{"formula": "trigonal Ba₃LaSb₂O₉", "sg": "P-3m1, no. 164", "xc": "r²SCAN", "resistivity times mean free path along worst axis [×10⁻¹⁶ Ω m²]": 558}
{"formula": "Ni6CuZn2", "sg": "C2/m", "xc": "r²SCAN", "resistivity times mean free path along worst axis [×10⁻¹⁶ Ω m²]": 12.7, "spin polarisation of current [%]": 60}
{"formula": "Ca3Ni6P5", "sg": "Pmmn", "xc": "r²SCAN", "resistivity times mean free path along worst axis [×10⁻¹⁶ Ω m²]": 34.4}
{"formula": "Y4GeBiTe2", "sg": "P2/m", "xc": "r²SCAN+rVV10", "resistivity times mean free path along worst axis [×10⁻¹⁶ Ω m²]": 30.7}
{"formula": "monoclinic NpSbTe₄", "sg": "C2/m, no. 12", "xc": "r²SCAN+rVV10", "resistivity times mean free path along worst axis [×10⁻¹⁶ Ω m²]": 78.8}
{"formula": "tetragonal Ti₂AuZn", "sg": "P4/mmm, no. 123", "xc": "r²SCAN", "resistivity times mean free path along worst axis [×10⁻¹⁶ Ω m²]": 15.6}
{"formula": "Ba3ScHf2O9", "sg": "P-3m1", "xc": "r²SCAN", "resistivity times mean free path along worst axis [×10⁻¹⁶ Ω m²]": 57.9, "spin polarisation of current [%]": -100}
{"formula": "triclinic Y₃InO", "sg": "P1, no. 1", "xc": "r²SCAN+rVV10", "resistivity times mean free path along worst axis [×10⁻¹⁶ Ω m²]": 77.0, "spin polarisation of current [%]": 53}
{"formula": "orthorhombic TaGa", "sg": "Cmcm, no. 63", "xc": "r²SCAN", "resistivity times mean free path along worst axis [×10⁻¹⁶ Ω m²]": 28.5}
{"formula": "rhombohedral Ca₃Au₄", "sg": "R-3, no. 148", "xc": "r²SCAN", "resistivity times mean free path along worst axis [×10⁻¹⁶ Ω m²]": 24.4}
{"formula": "Hf8ON2", "sg": "C2/m", "xc": "r²SCAN", "resistivity times mean free path along worst axis [×10⁻¹⁶ Ω m²]": 29.2}
{"formula": "tetragonal TaMnRu₂", "sg": "P4/mmm, no. 123", "xc": "r²SCAN", "resistivity times mean free path along worst axis [×10⁻¹⁶ Ω m²]": 16.4, "spin polarisation of current [%]": 4}
{"formula": "orthorhombic Cr₅Rh₆As", "sg": "Immm, no. 71", "xc": "r²SCAN", "resistivity times mean free path along worst axis [×10⁻¹⁶ Ω m²]": 50.7}
{"formula": "hexagonal Ba₄Au₉Al₁₃", "sg": "P-6m2, no. 187", "xc": "r²SCAN", "resistivity times mean free path along worst axis [×10⁻¹⁶ Ω m²]": 38.6}
{"formula": "tetragonal Cr₈Ir", "sg": "I4/mmm, no. 139", "xc": "r²SCAN", "resistivity times mean free path along worst axis [×10⁻¹⁶ Ω m²]": 21.2}
{"formula": "monoclinic Sr₅Si₄", "sg": "C2/m, no. 12", "xc": "r²SCAN", "resistivity times mean free path along worst axis [×10⁻¹⁶ Ω m²]": 108}
{"formula": "tetragonal MgRh₂Ge", "sg": "P4/mmm, no. 123", "xc": "r²SCAN", "resistivity times mean free path along worst axis [×10⁻¹⁶ Ω m²]": 29.9}
{"formula": "rhombohedral Zr₅C₄N", "sg": "R-3m, no. 166", "xc": "r²SCAN", "resistivity times mean free path along worst axis [×10⁻¹⁶ Ω m²]": 33.1}
{"formula": "Ni6GeSb", "sg": "Pmm2", "xc": "r²SCAN", "resistivity times mean free path along worst axis [×10⁻¹⁶ Ω m²]": 12.9}
{"formula": "tetragonal Sr₄ScIn₅", "sg": "P4/mmm, no. 123", "xc": "r²SCAN", "resistivity times mean free path along worst axis [×10⁻¹⁶ Ω m²]": 27.1}
{"formula": "ScTi5Ga6", "sg": "C2/m", "xc": "r²SCAN", "resistivity times mean free path along worst axis [×10⁻¹⁶ Ω m²]": 20.6, "spin polarisation of current [%]": 10}
{"formula": "BaSr3Ir", "sg": "Cmcm", "xc": "r²SCAN+rVV10", "resistivity times mean free path along worst axis [×10⁻¹⁶ Ω m²]": 44.8}
{"formula": "AgMnTe4", "sg": "C2/m", "xc": "r²SCAN+rVV10", "resistivity times mean free path along worst axis [×10⁻¹⁶ Ω m²]": 42.4, "spin polarisation of current [%]": 42}
{"formula": "YPt2Zn4", "sg": "P42/mnm", "xc": "r²SCAN", "resistivity times mean free path along worst axis [×10⁻¹⁶ Ω m²]": 16.3}
{"formula": "orthorhombic FeCo₅", "sg": "Cmmm, no. 65", "xc": "r²SCAN", "resistivity times mean free path along worst axis [×10⁻¹⁶ Ω m²]": 9.10, "spin polarisation of current [%]": 54}
{"formula": "CaPt6Ga12", "sg": "R-3m", "xc": "r²SCAN", "resistivity times mean free path along worst axis [×10⁻¹⁶ Ω m²]": 51.1}
{"formula": "tetragonal MgAgZn₂", "sg": "P4mm, no. 99", "xc": "r²SCAN", "resistivity times mean free path along worst axis [×10⁻¹⁶ Ω m²]": 14.3}
{"formula": "orthorhombic Pd₆Cu₅S", "sg": "Immm, no. 71", "xc": "r²SCAN", "resistivity times mean free path along worst axis [×10⁻¹⁶ Ω m²]": 22.8}
{"formula": "CaY2Au4In", "sg": "R-3m", "xc": "r²SCAN", "resistivity times mean free path along worst axis [×10⁻¹⁶ Ω m²]": 19.7}
{"formula": "rhombohedral Y₃Cu₂Al₇", "sg": "R-3m, no. 166", "xc": "r²SCAN", "resistivity times mean free path along worst axis [×10⁻¹⁶ Ω m²]": 23.6}
{"formula": "monoclinic La₂Au₅Sn₃", "sg": "C2/c, no. 15", "xc": "r²SCAN", "resistivity times mean free path along worst axis [×10⁻¹⁶ Ω m²]": 23.4}
{"formula": "rhombohedral LaNi₂Cu", "sg": "R-3m, no. 166", "xc": "r²SCAN", "resistivity times mean free path along worst axis [×10⁻¹⁶ Ω m²]": 22.6}